Calculated properties

1. Y₂SiO₄CN₂ in P1̄, #2: r2SCAN+rVV10 ΔEf -2.7 eV atom⁻¹